Calculated properties

Formula; Space group; Theory; Result
BaV3Sb5; Cmmm; DFT (r2SCAN); "cell volume 473.4 Å³; number of formula units Z 2"
CsV2S2O; P4/mmm; DFT (r2SCAN); unit cell volume (6 atoms) 119.3 Å³
PbBi2Te2Se2; R-3m; HSE06+D3; "cell volume (hexagonal axes) 628.1 Å³; number of atoms in the cell 21"
ZnGeO2; P4/nmm; DFT (LDA); cell volume (8 atoms) 112.5 Å³
ThC2 (thorium dicarbide); I4/mmm; r²SCAN+rVV10; "unit cell volume 91.74 Å³; number of atoms in the cell 6"
ordered Ba0.5Ca0.5Ti0.5Zr0.5O3; F-43m; MACE-MPA-0 (machine-learned potential); cell volume V (40 atoms) 545.1 Å³
Cd16Ga16O15N16Te; P1; hybrid DFT (HSE06); conventional cell volume (Z = 1) 880.0 Å³
Sr2Zn3Sn6; Cmcm; DFT (r2SCAN); conventional cell volume (Z = 4) 1143 Å³
Li2CoBr2Cl2; Cmmm; r²SCAN+rVV10; "unit cell volume (14 atoms) 282.9 Å³; volume per atom 20.21 Å³"
Au2InBS4; I-4; hybrid DFT (HSE06); "volume of the conventional unit cell 317.3 Å³; number of formula units Z 2; volume per atom 19.83 Å³"
Zr2PdZn; P4/mmm; DFT (LDA); volume of the conventional unit cell (4 atoms) 69.56 Å³
Sc2S5; P-1; r²SCAN+rVV10; unit cell volume (Z = 8) 1364 Å³